1. Cu1 Mn1 O3 (P-1, triclinic), start: r²SCAN: G0W0 from r2SCAN energy separation between spin-up and spin-down conduction band edges from one-shot GW on r2SCAN 1.00 eV, valence band edge spin splitting (G0W0 on r2SCAN) 0.47 eV